Computed values

Calculations on Zn2Mg4GeO8 in I4/mmm with r²SCAN+D3(BJ)-ATM yield a volume of the conventional unit cell of 296.8 Å³ and a number of atoms in the cell of 30.